* Fr₄AuBr₃ (Cmmm), neutral missing Au atom, 32-atom cell: DFT-r2SCAN net spin moment of the cell 1 μB, largest spin moment on one atom 0.023 μB